First-principles data

According to r2SCAN+rVV10, monolayer SnSe2 on Au(100) has an unrelaxed interfacial cleavage energy of 0.985 J m⁻², a sheet-to-surface distance of 2.333 Å, a work function Φ of the contact of 5.155 eV and a vacuum level (VL) shift due to the added sheet of -0.115 eV.
According to r2SCAN+rVV10, Re(0001)/single-layer HfS$_{2}$ has an unrelaxed interfacial cleavage energy of 1.354 J m⁻², a sheet-to-surface distance of 2.245 Å, a work function Φ of the contact of 5.050 eV and a vacuum level (VL) shift due to the added sheet of 0.016 eV.
According to r2SCAN+rVV10, Pb(111)/single-layer HfSe$_{2}$ has an unrelaxed interfacial cleavage energy of 0.450 J m⁻², a sheet-to-surface distance of 3.22 Å, a work function Φ of the contact of 3.86 eV and a vacuum level (VL) shift due to the added sheet of 1.04 eV.
According to r2SCAN+rVV10, Re(0001)/single-layer MoSi$_{2}$N$_{4}$ has an unrelaxed interfacial cleavage energy of 0.500 J m⁻², a sheet-to-surface distance of 3.17 Å, a work function Φ of the contact of 5.05 eV and a vacuum level (VL) shift due to the added sheet of -1.24 eV.
According to r2SCAN+rVV10, W(110)/single-layer TiS$_{3}$ (remark: the sheet didn't stay whole) has an unrelaxed interfacial cleavage energy of 5.802 J m⁻², a sheet-to-surface distance of 1.873 Å, a work function Φ of the contact of 4.976 eV and a vacuum level (VL) shift due to the added sheet of -0.148 eV.
At the r2SCAN+rVV10 level, ZrSiS/single-layer GaTe shows an unrelaxed interfacial cleavage energy of 0.289 J m⁻², a sheet-to-surface distance of 3.29 Å, a work function Φ of the contact of 4.81 eV and a vacuum level (VL) shift due to the added sheet of -0.123 eV.
At the r2SCAN+rVV10 level, Co(10$\bar{1}$0)/single-layer MoSSe (Se side down) shows an unrelaxed interfacial cleavage energy of 1.10 J m⁻², a sheet-to-surface distance of 2.23 Å, a work function Φ of the contact of 4.83 eV and a vacuum level (VL) shift due to the added sheet of 0.302 eV.
At the r2SCAN+rVV10 level, Tl(0001)/single-layer α-In$_{2}$Se$_{3}$ (tetrahedral In down) shows an unrelaxed interfacial cleavage energy of 0.377 J m⁻², a sheet-to-surface distance of 3.191 Å, a work function Φ of the contact of 3.602 eV and a vacuum level (VL) shift due to the added sheet of 1.784 eV.